Task: estimate the r2SCAN result for ZnIn₆SiN₈ (P4̄2m, #111) (remark: doubtful: the gap is so narrow that the bands may be inverted).
Answer: reciprocal of the direction-averaged inverse hole effective mass 0.117 m₀

Task: estimate the r2SCAN+rVV10 result for MgGa₂Cl₆ (C2/c, #15).
Answer: cell volume per atom 25.2 Å³/atom